monoclinic Sc$_3$As$_2$Te (C2/m) | r2SCAN, with independent particles | 365 nm k value of the film: 1.91 | n$_{film}$(365 nm): 3.04
Nd$_2$NiMnO$_6$ double perovskite, at 300 K | r2SCAN+U | median MFP of heat-carrying phonons: 75 nm | median phonon group velocity (heat-carrying modes): 3.1 km/s | median phonon scattering time for heat-carrying modes: 18 ps
ZrPd2Pt8 (C2/m) | r2SCAN meta-GGA | σ$_{abs}$/V for a small spherical nanoparticle in water at λ = 400–700 nm: 13 μm²/μm³ | σ$_{abs}$/V for a small spherical nanoparticle in water at λ = 700–1350 nm: 2.6 μm²/μm³
monolayer α-In2Se3 (octahedral In down) on Rh(100) | r2SCAN+rVV10 with HSE06 band edges (remark: the sheet didn't stay whole; this method failed a lab check: a barrier's change between two contacts, against spectra) | Φ$_{Bn}$: -0.109 eV | Φ$_{Bp}$: 1.65 eV
orthorhombic MgZn$_2$S$_3$ (Imm2), $\mathrm{S_{Zn}}$ defect, in the growth that favours it most | r2SCAN with HSE06 band edges | formation energy in the +3 charge state with the Fermi level at the valence band maximum: 1.44 eV | formation energy in the +2 charge state with the Fermi level at the valence band maximum: 1.15 eV | formation energy in the +1 charge state with the Fermi level at the valence band maximum: 1.52 eV | formation energy in the 0 charge state with the Fermi level at the valence band maximum: 2.35 eV | formation energy in the -1 charge state with the Fermi level at the valence band maximum: 4.32 eV | formation energy in the -2 charge state with the Fermi level at the valence band maximum: 7.00 eV
orthorhombic TiGaSi (Cmcm) | CHGNet 0.3.0 (machine-learned potential) | lowest zone-center optical phonon frequency (negative if imaginary): 77.22 cm-1
PdRhTe6 (R-3) | r2SCAN+rVV10 | real part of the dielectric constant at a wavelength of 633 nm: -11 | imaginary relative permittivity (2nk) at 633 nm: 29
W2V2Si3Ge (Pm) | GGA-PBEsol | lowest zone-center optical phonon frequency (negative if imaginary): 76.71 cm-1 | total EPC strength λ: 0.361 | mean free path of electrons at 300 K: 5.400 nm
SrMg2Sb2 (P-3m1) | r2SCAN with spin–orbit coupling (remark: The undoped crystal's own electrons and holes change the coefficient by 10 μV/K or more up to 10¹⁸ per cm³ at 900 K, and the second set's often at heavier doping and lower temperature too. Those values hang on the gap, and on giving electrons and holes the same relaxation time. r2SCAN usually makes a gap too narrow. HSE06 gives these bands a gap of 1.27 eV) | intrinsic electrical conductivity in the a direction divided by the relaxation time at 600 K: 0.00017 ×10¹⁸ per Ω m s | intrinsic electrical conductivity in the a direction divided by the relaxation time at 900 K: 0.012 ×10¹⁸ per Ω m s | σ$_{cc}$/τ at zero doping and T = 600 K: 8.1e-05 ×10¹⁸ per Ω m s | σ$_{cc}$/τ at zero doping and T = 900 K: 0.0058 ×10¹⁸ per Ω m s
tetragonal Ag$_2$MnSnS$_4$ (I$\bar{4}$) | r2SCAN meta-GGA | compression modulus: 58 GPa
monoclinic V$_4$O$_9$ (C2/m) | r2SCAN+U and PBEsol+U | vibrational frequency with the highest IR intensity: 707 cm-1 | band strength A of the most intense IR absorption: 2527 km/mol | total infrared absorption intensity: 14452 km/mol | highest polar longitudinal optical phonon frequency: 1064 cm-1
CuAl3 (Pmmn) | r2SCAN meta-GGA | cell volume per atom: 14.6 A^3/atom
tetragonal Sr$_2$Zn$_3$Al$_4$Si (P$\bar{4}$m2) | r2SCAN meta-GGA | real part of the dielectric constant at a wavelength of 633 nm: 3.0 | imaginary relative permittivity (2nk) at 633 nm: 27
orthorhombic ordered Ba$_{1.5}$Sr$_{0.5}$Sn (Ibam), free holes | HSE06 with spin–orbit coupling | thermoelectric power at 900 K and a carrier density of 1e+18 cm⁻³: 43 μV/K | thermoelectric power at 900 K and a carrier density of 1e+19 cm⁻³: 143 μV/K | thermoelectric power at 900 K and a carrier density of 1e+20 cm⁻³: 190 μV/K | thermoelectric power at 900 K and a carrier density of 1e+21 cm⁻³: 64 μV/K
monoclinic Sc$_2$Hf$_3$Pt$_3$Cu$_2$Sn$_5$ (C2), (100)-oriented surface | r2SCAN meta-GGA | surface energy σ: 1.89 J/m2
tetragonal SrCu$_2$GeS$_4$ (I$\bar{4}$2m), (001)-oriented surface | r2SCAN+rVV10 | surface energy σ: 0.47 J/m2
monoclinic Ba$_2$GeBi$_2$ (P2$_1$/c) | r2SCAN+rVV10 | b-axis hole mass m$_h$,b: 0.28 m0 | effective hole mass 5° away from the [101] direction: 0.43 m0 | effective hole mass 13° away from the [10$\bar{1}$] direction: 0.98 m0
monoclinic MnSeO$_3$ (P2$_1$/c) | r2SCAN+U | DOS effective mass m$_d$* of the conduction band: 5.4 m0 | effective density of states at the conduction band edge at 300 K: 3.1e+20 per cm³ | separation between the lowest conduction band and the next one of the same spin: 0.00 eV | hole eff. mass: 6.9 m0 | m$_h$* (DOS): 8.2 m0 | hole effective density of states (Nv) at 300 K: 5.9e+20 per cm³
monoclinic Tl$_3$Mn$_2$CrTe$_6$ (C2/m) | r2SCAN+rVV10 | local magnetic moment on Mn: 4.20 μ_B | local magnetic moment on Cr: 3.30 μ_B
tetragonal Ag$_2$ZnGeTe$_4$ (I$\bar{4}$2m) | r2SCAN+rVV10 | average Ag Bader charge: 0.12 e | average Zn Bader charge: 0.59 e | average Ge Bader charge: 0.48 e | average Te Bader charge: -0.33 e
orthorhombic SrTeO$_3$ (Pnma) | r2SCAN meta-GGA | effective hole mass parallel to a: 0.95 m0 | effective hole mass along the crystallographic c axis: 1.2 m0 | b-axis hole mass m$_h$,b: 4.8 m0
monoclinic Li$_3$GaRh$_2$O$_6$ (C2/m) | r2SCAN meta-GGA | hull distance: 3 meV atom⁻¹ | E$_{coh}$ per atom: 4.64 eV atom⁻¹ | mass density: 5.89 g/cm³
orthorhombic V$_4$FeRu$_3$ (Pmmm) | r2SCAN meta-GGA | cell volume per atom: 13.2 A^3/atom
NaP15 (P-1), N on P's site, site 2i at 0.11 0.91 0.35, in the growth that favours it most | r2SCAN+rVV10 with HSE06 band edges | formation energy in the 0 charge state with the Fermi level at the valence band maximum: 0.95 eV